We ran PBE+U on BaCrO3 in P-3m1 and found that its unit cell volume (30 atoms) is 391.8 Å³.